Calculated properties

With EAM (force field), we obtain for γ′-trinickel aluminide (space group Pm-3m, cubic) (biaxial ε_∥ = +1.2%, (110) plane) a lowest zone-centre optic mode frequency (negative when imaginary) of 209.9 cm^-1.
Calculations on C3H20N4S10 (space group Fmm2, orthorhombic) (at p = 1.5 GPa) with rVV10 yield a lowest zone-centre optic mode frequency (negative when imaginary) of 20.24 cm^-1.